Zn3Mg2O5 (#119)
functional: GGA-PBE
volume of the unit cell: 245.9 Å³
number of atoms in the cell: 20

Ti5Si3C (#193)
functional: r2SCAN meta-GGA
cell volume (Z = 2): 247.9 Å³

InPdTi (#194)
functional: GGA-PBE
volume of the unit cell (6 atoms): 105.8 Å³

Cd6S5Te (#8)
functional: PET-OMat-S (machine-learned potential)
conventional cell volume: 665.1 Å³
number of atoms in the cell: 24

Au5Y (#216)
functional: BLYP
conventional cell volume (24 atoms): 513.9 Å³

NiCaO3 (#221)
functional: HSE06 hybrid DFT
remark: doubtful
unit cell volume (Z = 1): 51.19 Å³
volume per atom: 10.24 Å³

Ba2BC3N3 (#8)
functional: r2SCAN meta-GGA
unit cell volume (18 atoms): 335.9 Å³

CuAlSeS (Cc)
functional: SevenNet-0 (machine-learned potential)
conventional cell volume: 325.8 Å³
number of formula units Z: 4